| Compound | Space group | Method | Remark | Result |
|---|---|---|---|---|
| tetragonal manganese iron germanide (MnFeGe2) | P4/mmm | r²SCAN | - | maximum local magnetic moment 3.86 μB; saturation magnetisation μ_0M_s 0.00 T; absolute spin polarisation at the Fermi level 0.00 % |
| tetragonal MnFe2Pt3 intermetallic | P4/mmm | vdW-DF-C09 | not the ground state; doubtful: it includes the strain energy of another functional's geometry | E_f -0.11 eV/atom |
| NaBa2Fe2N3 | C2/c | r2SCAN shifted to the HSE06 gap | - | computed offset of the absorption onset above the band gap 0.06 eV; direct absorption onset at α = 10 μm⁻¹ 1.77 eV; direct optical absorption coefficient α at λ = 589 nm 14 per μm; ideal solar cell efficiency η (thickness L = 0.5 μm, direct absorption) 29.3 % |
| BaCu13 | Fm-3c | r²SCAN | - | intensity reflection coefficient at 450 nm 55 %; intensity reflection coefficient at 550 nm 62 %; intensity reflection coefficient at 633 nm 65 %; intensity reflection coefficient at 650 nm 65 % |